According to r2SCAN, the (010) surface of SrO2 (space group Cmmm) has a surface ionization potential of 4.92 eV.

According to MACE-MPA-0 (machine-learned potential), BePb4S5 (space group #166) has a lowest optical-branch frequency at the BZ center (negative for an imaginary mode) of -337.0 cm⁻¹.

At the r2SCAN level, Si6Ti5V5 (space group #38) shows a calculated energy band gap of 0.00 eV.

According to r2SCAN, GaRhTa6 (space group #200) has a mass per unit volume of 15.31 g/cm³, an energy relative to competing phases of 48 meV atom⁻¹, an E_coh per atom of 7.25 eV atom⁻¹ and a total DOS at the Fermi energy of 0.86 per eV per atom.

According to r²SCAN+rVV10, B2Br2I4 (space group #6) has a ΔE(VB1–VB2) of 0.29 eV.

At the r²SCAN+U level, CdCrO6Pu (space group #163) shows a magnetic moment of 0.44 μB/atom.

Measurements on Br3Np (P63/m) find a formation enthalpy of -725 kJ/mol (hexagonal, 298 K). At the r²SCAN+rVV10 level, Br3Np (space group #176) shows a heat of formation of -1.95 eV atom⁻¹.

According to r2SCAN, AuCr2Pd9 (space group #123) has a DOS at EF with SOC of 1.38 per eV per atom.

According to r²SCAN+U, Cs2I6LiNp (space group #166) has a Cs 5p orbital occupancy per atom of 6.0, a centroid of the occupied Cs 5p PDOS (E_VBM = 0) of -8.17 eV, a Np 6d orbital occupancy per atom of 1.9, a Np 5f orbital occupancy per atom of 4.2, a centroid of the occupied Np 5f PDOS (E_VBM = 0) of -0.51 eV and an I 5p orbital occupancy per atom of 5.5.

According to r²SCAN, harmonic, Zr3AuO (space group Cmcm) has a r2SCAN frequency of the lowest optical mode at Γ (negative values denote imaginary frequencies) of 70 cm⁻¹, an ω_max(Γ) (r2SCAN, no LO-TO splitting) of 424 cm⁻¹, a lowest cell-doubling phonon frequency (r2SCAN, negative if imaginary) of -19 cm⁻¹, a largest imaginary phonon frequency (r2SCAN, given as negative, 0 if none) of -19 cm⁻¹ and a r²SCAN maximum phonon frequency ω_max of 424 cm⁻¹.

At the r²SCAN + SOC level, anti-NiAs-type NNb (remark: The undoped crystal's own electrons and holes change the coefficient by 10 μV/K or more up to 10²¹ per cm³ at 300 K, up to 10²¹ at 600 K and up to 10²¹ at 900 K, and the second set's often at heavier doping and lower temperature too. Those values hang on the overlap, and on giving electrons and holes the same relaxation time. r2SCAN can close a real gap. HSE06 gives these bands no gap) shows an intrinsic σ/τ at room temperature of 200 ×10¹⁸ per Ω m s, an intrinsic σ/τ at 600 K of 200 ×10¹⁸ per Ω m s and an intrinsic σ/τ at 900 K of 200 ×10¹⁸ per Ω m s.

At the r2SCAN level, FeLaPdSb2 (space group #11) shows a nearest-neighbour bond length d(Fe–Sb) of 2.54 Å, a nearest-neighbour bond length d(Pd–Sb) of 2.70 Å and a nearest-neighbour bond length d(La–Pd) of 3.21 Å.

According to r²SCAN+rVV10, AlCaGeO6Sr (space group #216) has a heat of formation of -2.74 eV atom⁻¹.

According to r2SCAN, HLaMgSi (space group #129) has a real dielectric function ε1(633 nm) of 13 and a dielectric loss factor ε″ at 633 nm wavelength of 23.

According to r2SCAN, MgPtRhSn (space group #119) has a Mg-site Vzz of -0.72 ×10²¹ V/m², a ηQ(Mg) of 0.00, a Mg quadrupolar coupling constant CQ (absolute value) of 3.46 MHz, a frequency of the uppermost Mg NQR line of 1.04 MHz, a Rh-site Vzz of 2.80 ×10²¹ V/m² and a ηQ(Rh) of 0.00.

At the r2SCAN level, BaAgBe2Cl8 (space group R-3) shows a magnetization of 0.043 T and an electron spin polarisation at εF of -100 %.

At the linear response in r²SCAN level, C4Nb3OZr2 (space group #166) shows a λe-ph of 0.99.

At the r2SCAN level, CrMoNb2 (space group #123) shows a CIELAB lightness L* of 81, a CIELAB a* of -1, a colour coordinate b* of 0.00 and a chroma C* of 1.

According to r2SCAN, CaCuSn (space group #187) has an average volume per atom of 22.7 Å^3/atom.

At the r2SCAN level, AsRuTa (space group #216) shows an elastic stiffness constant C11 of 284 GPa, an elastic stiffness constant C12 of 168 GPa and an elastic stiffness constant C44 of 85.8 GPa.

According to SevenNet-0 (machine-learned potential), Ir5Ta3Ti3W (space group #65) (2 + 2 superlattice) (remark: doubtful: it relaxed to a cell whose proportions differ from the given one's by over 8%) has a bulk elastic modulus of 232 GPa.

At the r²SCAN shifted to the HSE06 gap level, MnN3SrZr (space group #11) shows a calculated E_onset − Eg of 0.78 eV, a direct absorption onset at α = 10 μm⁻¹ of 2.16 eV, an α at 589 nm (direct transitions only) of 5.1 per μm and an ideal PCE at 0.5 μm absorber thickness (direct transitions only) of 18.2 %.

According to r2SCAN, Y5Zr (space group #8) has an elastic stiffness constant C11 of 82.3 GPa, an elastic stiffness constant C12 of 23.5 GPa, an elastic stiffness constant C13 of 27.3 GPa, an elastic stiffness constant C22 of 92.0 GPa, an elastic stiffness constant C23 of 27.9 GPa and an elastic stiffness constant C33 of 85.8 GPa.

At the r²SCAN+rVV10 level, PtS2 (space group #166) shows a band gap pressure coefficient of -157 meV/GPa, a calculated volume deformation potential of the band gap aV of 5.19 eV, a calculated direct-gap volume deformation potential aV of 2.75 eV and a B of 33.1 GPa.

At the r2SCAN level, GeRh2Sc (space group #123) shows a heat of formation of -0.88 eV atom⁻¹.

At the r2SCAN level, Ir3PdSn4 (space group P2/m) shows a Pd-site Vzz of -13.9 ×10²¹ V/m², a ηQ(Pd) of 0.02, a Pd quadrupolar coupling constant CQ (absolute value) of 221 MHz and a frequency of the uppermost Pd NQR line of 66.4 MHz.

According to r2SCAN, Ge5Si3 (space group #215) has a calculated energy band gap of 0.64 eV.

According to HSE06, IrPS (space group #198) has a calculated smallest direct gap of 3.19 eV and a calculated band gap including spin-orbit coupling of 2.62 eV.

At the r2SCAN level, CaCu8Pd3 (space group #156) shows a resistivity–mean free path product along the worst axis of 20.3 ×10⁻¹⁶ Ω m².

According to r2SCAN, FeRhAl2 (space group P4/mmm) has a nearest-neighbour bond length d(Rh–Al) of 2.56 Å and a nearest-neighbour bond length d(Fe–Al) of 2.57 Å.

At the r2SCAN level, AlLaO5Zr (space group #5) shows an average volume per atom of 11.5 Å^3/atom.

At the r2SCAN level, In2Pd4Y3 (space group #12) shows a bulk elastic modulus of 88 GPa.